Simulation summary

At the GGA-PBEsol level, Al5AsSb4 (space group R3m) shows a volume of the unit cell (hexagonal axes) of 840.8 Å³ and a number of formula units Z of 3.

At the EAM (force field) level, TiAgAl3 (space group P3m1) shows a volume of the unit cell of 99.61 Å³ and a number of atoms in the cell of 5.